First-principles data

orthorhombic CaLa₂O₄ (space group No. 62), electrons in the conduction band | HSE06 + spin-orbit coupling | Seebeck coefficient (1e+18 cm⁻³ doping, 900 K): -656 μV/K | Seebeck coefficient (1e+19 cm⁻³ doping, 900 K): -459 μV/K | Seebeck coefficient (1e+20 cm⁻³ doping, 900 K): -264 μV/K | Seebeck coefficient (1e+21 cm⁻³ doping, 900 K): -91 μV/K
tetragonal LiZn₂GaSe₄ (space group No. 121) | DFT-r2SCAN | elastic tensor component C11: 72.9 GPa | elastic tensor component C12: 39.3 GPa | elastic tensor component C13: 43.2 GPa | elastic tensor component C33: 74.1 GPa | elastic tensor component C44: 35.2 GPa | elastic tensor component C66: 32.2 GPa